Simulation summary

| Formula | Space group | Theory | Result |
|---|---|---|---|
| orthorhombic LiCaPaS4 | #74 | r2SCAN with spin–orbit coupling | spin-orbit-induced spin splitting in the valence band 0.00 meV; valence-band spin-splitting coefficient α 0.00 eV Å; conduction-band spin splitting 0.00 meV; coefficient α of the linear-in-k spin splitting in the conduction band 0.00 eV Å |
| C8H12BGaIN4S2 | C2/m | r2SCAN with spin–orbit coupling | spin-orbit-induced spin splitting in the valence band 0.00 meV; valence-band spin-splitting coefficient α 0.00 eV Å; conduction-band spin splitting 0.00 meV; coefficient α of the linear-in-k spin splitting in the conduction band 0.00 eV Å |
| triclinic ordered SI0.5Cl0.5 | #2 | r2SCAN with spin–orbit coupling | spin-orbit-induced spin splitting in the valence band 0.00 meV; valence-band spin-splitting coefficient α 0.00 eV Å; conduction-band spin splitting 0.00 meV; coefficient α of the linear-in-k spin splitting in the conduction band 0.00 eV Å |
| triclinic C8H8Cl2N4Pd | #2 | r2SCAN with spin–orbit coupling | spin-orbit-induced spin splitting in the valence band 0.00 meV; valence-band spin-splitting coefficient α 0.00 eV Å; conduction-band spin splitting 0.00 meV; coefficient α of the linear-in-k spin splitting in the conduction band 0.00 eV Å |
| orthorhombic C3H10CdCl3N | #62 | r2SCAN with spin–orbit coupling | spin-orbit-induced spin splitting in the valence band 0.00 meV; valence-band spin-splitting coefficient α 0.00 eV Å; conduction-band spin splitting 0.00 meV; coefficient α of the linear-in-k spin splitting in the conduction band 0.00 eV Å |
| BaCuScS3 | Cmcm | r2SCAN with spin–orbit coupling | spin-orbit-induced spin splitting in the valence band 0.00 meV; valence-band spin-splitting coefficient α 0.00 eV Å; conduction-band spin splitting 0.00 meV; coefficient α of the linear-in-k spin splitting in the conduction band 0.00 eV Å |
| rhombohedral SnP2S6 | #146 | r2SCAN with spin–orbit coupling | spin-orbit-induced spin splitting in the valence band 6 meV; conduction-band spin splitting 0.00 meV |
| orthorhombic LiTa2SbO8 | #65 | r2SCAN with spin–orbit coupling | spin-orbit-induced spin splitting in the valence band 0.00 meV; valence-band spin-splitting coefficient α 0.00 eV Å; conduction-band spin splitting 0.00 meV; coefficient α of the linear-in-k spin splitting in the conduction band 0.00 eV Å |